{"formula": "AlTi3C", "sg": "Cmcm", "xc": "r2SCAN", "field gradient Vzz (Al) [×10²¹ V/m²]": 3.01, "field gradient's asymmetry (Al)": 0.62, "quadrupole coupling size (Al) [MHz]": 10.7, "highest NQR line (Al) [MHz]": 3.01, "field gradient Vzz (C) [×10²¹ V/m²]": 0.46, "field gradient's asymmetry (C)": 0.55}
{"formula": "BaAmO3", "sg": "C2/c", "xc": "r2SCAN", "field gradient Vzz (Ba) [×10²¹ V/m²]": -6.29, "field gradient's asymmetry (Ba)": 0.94, "quadrupole coupling size (Ba) [MHz]": 35.9, "highest NQR line (Ba) [MHz]": 20.4}
{"formula": "strontium hexafluoroplumbate", "sg": "Fm-3m", "xc": "r2SCAN", "field gradient Vzz (Sr) [×10²¹ V/m²]": 0.00, "field gradient Vzz (Pb) [×10²¹ V/m²]": 0.00, "field gradient Vzz (F) [×10²¹ V/m²]": 14.0, "field gradient's asymmetry (F)": 0.00}
{"formula": "SrPt2InGe", "sg": "P4/nmm", "xc": "r2SCAN", "field gradient Vzz (Sr) [×10²¹ V/m²]": 2.55, "field gradient's asymmetry (Sr)": 0.00, "quadrupole coupling size (Sr) [MHz]": 18.8, "highest NQR line (Sr) [MHz]": 3.14, "field gradient Vzz (In) [×10²¹ V/m²]": -5.17, "field gradient's asymmetry (In)": 0.00}
{"formula": "CoFeCrGe", "sg": "Imm2", "xc": "r2SCAN", "field gradient Vzz (Co) [×10²¹ V/m²]": 1.19, "field gradient's asymmetry (Co)": 0.26, "quadrupole coupling size (Co) [MHz]": 12.1, "highest NQR line (Co) [MHz]": 2.57, "field gradient Vzz (Ge) [×10²¹ V/m²]": -1.34, "field gradient's asymmetry (Ge)": 0.87}
{"formula": "V3O2F5", "sg": "Immm", "xc": "r²SCAN+U", "field gradient Vzz (O) [×10²¹ V/m²]": -1.18, "field gradient's asymmetry (O)": 0.66, "quadrupole coupling size (O) [MHz]": 0.728, "highest NQR line (O) [MHz]": 0.204}
{"formula": "Au4MgCa3", "sg": "P4/mmm", "xc": "r2SCAN", "field gradient Vzz (Mg) [×10²¹ V/m²]": 0.53, "field gradient's asymmetry (Mg)": 0.00, "quadrupole coupling size (Mg) [MHz]": 2.54, "highest NQR line (Mg) [MHz]": 0.763}
{"formula": "C16H14N4O2S", "sg": "P-1", "xc": "r²SCAN+rVV10", "field gradient Vzz (S) [×10²¹ V/m²]": 4.13, "field gradient's asymmetry (S)": 0.12, "quadrupole coupling size (S) [MHz]": 6.92, "highest NQR line (S) [MHz]": 3.47}
{"formula": "YZnPO", "sg": "P4/nmm", "xc": "r2SCAN", "field gradient Vzz (Y) [×10²¹ V/m²]": 8.12, "field gradient's asymmetry (Y)": 0.00, "field gradient Vzz (Zn) [×10²¹ V/m²]": -0.69, "field gradient's asymmetry (Zn)": 0.00, "quadrupole coupling size (Zn) [MHz]": 2.04, "highest NQR line (Zn) [MHz]": 0.613}
{"formula": "CeRaCl4", "sg": "C2/c", "xc": "r²SCAN+U", "field gradient Vzz (Ra) [×10²¹ V/m²]": 15.1, "field gradient's asymmetry (Ra)": 0.35}
{"formula": "IrNi6W", "sg": "Fmmm", "xc": "r2SCAN", "field gradient Vzz (W) [×10²¹ V/m²]": 5.78}
{"formula": "La2Ge2Se", "sg": "R-3m", "xc": "r²SCAN+rVV10", "field gradient Vzz (La) [×10²¹ V/m²]": -0.16, "field gradient's asymmetry (La)": 0.00, "quadrupole coupling size (La) [MHz]": 0.819, "highest NQR line (La) [MHz]": 0.176, "field gradient Vzz (Ge) [×10²¹ V/m²]": -11.2, "field gradient's asymmetry (Ge)": 0.00}